r2SCAN meta-GGA gives AlTa (No. 11) a bulk resistivity times mean free path along the axis where the product is largest of 21.0 ×10⁻¹⁶ Ω m².
r2SCAN meta-GGA gives Tb5Si3C (P63/mcm) a bulk resistivity times mean free path along the axis where the product is largest of 62.3 ×10⁻¹⁶ Ω m².
r2SCAN meta-GGA gives Zn$_{2}$Rh$_{4}$FeGe (No. 123) a bulk resistivity times mean free path along the axis where the product is largest of 25.9 ×10⁻¹⁶ Ω m² and a degree of spin polarization of the current of 39 %.
r2SCAN meta-GGA predicts that Ni2Pt8Au (C2/m) has a bulk resistivity times mean free path along the axis where the product is largest of 14.2 ×10⁻¹⁶ Ω m² and a degree of spin polarization of the current of 13 %.
r2SCAN meta-GGA gives Ag$_{4}$Sc (No. 87) a bulk resistivity times mean free path along the axis where the product is largest of 17.0 ×10⁻¹⁶ Ω m².
r2SCAN meta-GGA predicts that CaLaGa (P63/mmc) has a bulk resistivity times mean free path along the axis where the product is largest of 342 ×10⁻¹⁶ Ω m².
r2SCAN meta-GGA predicts that Al$_{6}$ZrSc$_{5}$ (No. 71) has a bulk resistivity times mean free path along the axis where the product is largest of 33.6 ×10⁻¹⁶ Ω m².
r2SCAN meta-GGA gives ZnRh$_{2}$NiC (No. 123) a bulk resistivity times mean free path along the axis where the product is largest of 50.3 ×10⁻¹⁶ Ω m².
r2SCAN meta-GGA gives RuLa$_{2}$ (No. 62) a bulk resistivity times mean free path along the axis where the product is largest of 28.7 ×10⁻¹⁶ Ω m².
r2SCAN meta-GGA predicts that Sr2PdPtN (P4/mmm) has a bulk resistivity times mean free path along the axis where the product is largest of 96.5 ×10⁻¹⁶ Ω m².
r²SCAN+U predicts that FeMnO$_{4}$ (No. 13) has a bulk resistivity times mean free path along the axis where the product is largest of 87.6 ×10⁻¹⁶ Ω m² and a degree of spin polarization of the current of 100 %.
r2SCAN meta-GGA gives GaAu$_{6}$Ag (No. 123) a bulk resistivity times mean free path along the axis where the product is largest of 10.1 ×10⁻¹⁶ Ω m².
r2SCAN meta-GGA predicts that Ga$_{3}$Zn$_{3}$Ag$_{2}$ (No. 12) has a bulk resistivity times mean free path along the axis where the product is largest of 18.1 ×10⁻¹⁶ Ω m².
r2SCAN meta-GGA predicts that Zn$_{2}$MgSr (No. 194) has a bulk resistivity times mean free path along the axis where the product is largest of 22.0 ×10⁻¹⁶ Ω m².
r2SCAN meta-GGA gives Ga$_{4}$Sc$_{3}$La$_{2}$ (No. 14) a bulk resistivity times mean free path along the axis where the product is largest of 62.6 ×10⁻¹⁶ Ω m².
r2SCAN meta-GGA predicts that TaPdPtCu (I-4m2) has a bulk resistivity times mean free path along the axis where the product is largest of 34.1 ×10⁻¹⁶ Ω m².